At the PET-OMat-S (machine-learned potential) level, AsC2PTi4 [P-6m2] shows a softest optical mode frequency at q = 0 (negative if unstable) of 139.2 cm⁻¹.

According to r2SCAN, Ba2MoN3 [P-1] has a second-order elastic constant C44 of 37.4 GPa, a second-order elastic constant C55 of 29.9 GPa, a second-order elastic constant C66 of 24.6 GPa, a second-order elastic constant C14 of 2.7 GPa, a second-order elastic constant C15 of -4.6 GPa and a second-order elastic constant C16 of -7.0 GPa.

According to PBEsol, SrAu2In2 [Pnma] has a density ρ of 9.77 g/cm³, an energy above the convex hull of competing phases of -9 meV per atom and a DOS at the Fermi level of 0.45 per eV per atom.

At the SevenNet-l3i5 (machine-learned potential) level, Al6AsP2Sb3 [P3m1] shows a softest optical mode frequency at q = 0 (negative if unstable) of 35.86 cm⁻¹.

According to r2SCAN, zavaritskite (BiOF) [P4/nmm] has a per-atom electron population of the occupied F(2p) states of 5.7 and an occupied F 2p band center relative to the valence band maximum of -3.27 eV.

According to PBE0, an Al–Si defect pair (Al_Zr–Si_Hf) in HfO4Zr [Pc] (an ordered alloy) (remark: some electrons of Al_Zr–Si_Hf(-3) may be the host's own; some electrons of Si_Hf(-2) may be the host's own) has a pairing energy for Al_Zr′ + Si_Hf′′ -> (Al_Zr–Si_Hf)′′′ (> 0 is attractive) of -0.05 eV.

According to r2SCAN, C6Mn2N6Ru [P-31m] has a phonon cut-off frequency ν_max of 2152 cm⁻¹, an arithmetic mean of the phonon frequencies of 552 cm⁻¹, a Debye temperature from the first moment of the phonon density of states of 1058 K, a width of the largest phonon bandgap of 1439 cm⁻¹, an energy of zero-point lattice vibrations of 102.6 meV per atom and a specific heat cv at 298 K of 0.711 kJ/(kg K).

According to r²SCAN+rVV10, amorphous aluminum tantalum oxide (Ta/(Al+Ta) = 0.5) (remark: a learned potential made the glass) has a Cahill minimum lattice thermal conductivity at room temperature of 0.94 W m⁻¹ K⁻¹, a κ_min (Cahill-Pohl, high-T limit) of 1.0 W m⁻¹ K⁻¹, a longitudinal sound velocity vl of 4.89 km s⁻¹ and a transverse speed of sound of 2.68 km s⁻¹.

At the r2SCAN level, Al2Au4Y3 [Amm2] shows a first-neighbor distance r(Au–Al) of 2.62 Å, an Au–Au nearest-neighbor distance of 2.96 Å and a first-neighbor distance r(Y–Au) of 2.96 Å.

At the PET-OMat-S (machine-learned potential) level, Ag3AlLa2 [Fmmm] (+4.5% shear strain between [001] and [010]) shows a strain energy of 3.755 meV per atom and a shearing stress (τ) of 1.103 GPa.

At the r²SCAN+rVV10 level, a (0 0 1)-oriented Br5Te4U surface [P-1] (terminated by Br over Te) shows an isotropic part of the surface stress tensor (positive for tension) of 0.1 N/m.

At the r²SCAN+U level, CaAgVO4 [P-1] (no spin) shows an E_f of -2.3 eV per atom.

At the r2SCAN level, CaSn9Y2 [P4/mmm] shows a first-neighbor distance r(Y–Sn) of 3.31 Å, a Sn–Sn nearest-neighbor distance of 3.32 Å and a first-neighbor distance r(Ca–Sn) of 3.33 Å.

According to r2SCAN, Ti3Fe8Ge [R3m] has an electric field gradient Vzz at Ge of -0.66 ×10²¹ V/m², a ηQ(Ge) of 0.00, an abs(CQ) for Ge of 3.11 MHz and a highest zero-field quadrupole resonance frequency of the Ge nuclei of 0.518 MHz.

At the LDA level, Al4LaRhSi2 [P4/mmm] shows a theoretical band gap of 0.0 eV.

At the PBEsol+U level, CaLaPt2Zn2 [P-3m1] (remark: doubtful) shows a density of states N(E) averaged over approximately EF ± 0.2 eV of 0.538 states/eV per atom.

At the r²SCAN+rVV10 with HSE06 band edges level, the CaF2(111)/Ga2Te5(100) heterointerface shows a ΔEv (CaF2 relative to Ga2Te5) of -3.54 eV and a ΔEc (CaF2 relative to Ga2Te5) of 4.46 eV.

At the r2SCAN level, Sc12Ni5Al [Immm] shows an unscreened Drude plasma energy of 1.82 eV, an unscreened plasma energy (minimum over polarisation directions) of 1.47 eV, a lowest bulk plasmon energy of 13.27 eV, a plasmonic FOM (−Re ε/Im ε) at 633 nm of 0.19, an absorptance averaged over the solar spectrum in the opaque limit of 42 % and a daylight transmittance of a 10 nm film of 28 %.

According to r²SCAN+rVV10, Ag2CdSnS4 [I-42m] (at 300 K) has a size of cubic forces relative to harmonic forces in per cent for classical thermal motion of 23, a percentage contribution of four-phonon processes to the scattering of heat-carrying phonons of 42 and a tunnelling contribution as a percentage of thermal conductivity of 26.

According to r2SCAN, a neutral Ge monovacancy (V_Ge) in CoGe3La [I4mm] (site 2a at 0 0 0.57, Ge-rich) has a ΔEf of 1.7 eV.

According to r2SCAN, BBaNaS3 [C2/m] has an electron DOS effective mass of 1.5 m_0, an effective density of states in the conduction band at room temperature of 4.4e+19 cm^-3, a ΔE to next CB of 0.43 eV, a mh* of 1.2 m_0, a DOS effective mass m*_DOS (holes) of 2.8 m_0 and a 300 K effective density of valence-band states NV of 1.2e+20 cm^-3.

At the DD-RSH-CAM level, a vanadium-on-Sc substitution in Mo3O12Sc2 [Pbcn] (remark: further charges may be stable) shows an ε(-/2-) − Ev of 6.91 eV and an Ec − ε(-/2-) of 0.48 eV.

According to HSE06, Ca3O14Si4V2 [C2/c] has a largest sphere-integrated V moment magnitude of 1.47 μB.

According to r²SCAN+SOC, conduction electrons in Ag2O7W2 [P-1] has a maximum power factor divided by relaxation time at room temperature of 17 ×10¹⁰ W/(m K² s), a maximum power factor divided by relaxation time at 600 K of 31 ×10¹⁰ W/(m K² s) and a maximum power factor divided by relaxation time at 900 K of 38 ×10¹⁰ W/(m K² s).

At the r2SCAN level, La4OPt2 [I4/mmm] shows a (ρλ)_max (worst transport axis) of 58.4 ×10⁻¹⁶ Ω m².

According to an independent-particle absorption spectrum (r²SCAN, shifted to HSE06's gap), Sc2Ge2O7 [Fd-3m] (gap: HSE06, wavelength: 589, thickness: 500) has a theoretical absorption onset relative to the band gap of 0.11 eV, a n(589 nm) of 2.02 and a 589 nm birefringence of 0.000. As measured, Sc2Ge2O7 (C2/m) has a refractive index of 1.847.

According to r2SCAN, Sc3Zn2Ga4 [C2/m] has an E_f of -0.6 eV per atom.

According to r2SCAN, Cu8PbPt6Sn [P-1] has a density ρ of 14.51 g/cm³, an average nearest-neighbour interatomic distance of 2.628 Å, a cell parameter a of 4.679 Å, a cell parameter along the b axis of 7.190 Å, a lattice parameter c of 7.274 Å and a mean separation ⟨d⟩ between tin and its 12 closest neighbors of 2.742 Å.

At the r2SCAN level, a neutral O vacancy in Cu3V2O8 [P21/c] (site 4e at 0.02 0.74 0.55, O-rich) shows a change in total magnetic moment of 2.2 μB.

At the r2SCAN level, Y2C [Cmcm] shows a σ_abs/V for a small spherical nanoparticle in water at λ = 400–700 nm of 18 μm²/μm³ and a σ_abs/V for a small spherical nanoparticle in water at λ = 700–1350 nm of 6.6 μm²/μm³.

According to HSE06, FO3Sr2Y [P4/nmm] has a theoretical band gap of 4.6 eV.

At the r2SCAN level, SrV2O6 [Pbcn] (no spin) shows an E_f of -2.8 eV per atom.